tetragonal Sr$_{3}$AlO$_{4}$F in I4/mcm, no. 140; DFT-r2SCAN; vibrational entropy S$_{vib}$ at T = 50 K: 17.1 J/(mol K); vibrational entropy S$_{vib}$ at T = 100 K: 63.0 J/(mol K); vibrational entropy S$_{vib}$ at T = 200 K: 151.2 J/(mol K); vibrational entropy S$_{vib}$ at T = 298 K: 218.7 J/(mol K); vibrational entropy S$_{vib}$ at T = 600 K: 359.1 J/(mol K); vibrational entropy S$_{vib}$ at T = 1000 K: 468.9 J/(mol K)